## tetragonal ordered InBr0.2Cl0.8 [I4/m, #87]
r2SCAN+rVV10 results
ΔEf: -0.9 eV atom⁻¹